tetragonal CaMg$_{14}$MnO$_{16}$ in P4/mmm, #123
functional: r2SCAN+U
bandgap pressure coefficient α$_P$: 27.1 meV/GPa
calculated volumetric deformation potential of the energy gap: -4.35 eV
logarithmic derivative of the magnetic moment with respect to volume: 0.04
inverse volume compressibility: 161 GPa

cubic LaCu$_7$O$_{12}$ in Im-3, #204
functional: r²SCAN
bandgap pressure coefficient α$_P$: 1.9 meV/GPa
calculated volumetric deformation potential of the energy gap: -0.39 eV
calculated direct band gap deformation potential ∂E$_g$,dir/∂ln V: -1.26 eV
logarithmic derivative of the magnetic moment with respect to volume: 0.18
inverse volume compressibility: 202 GPa